{"compound": "La7Ni17", "space_group": "I-42m", "method": "r²SCAN", "cell volume V (48 atoms) [Å³]": 751.7, "volume per atom [Å³]": 15.66}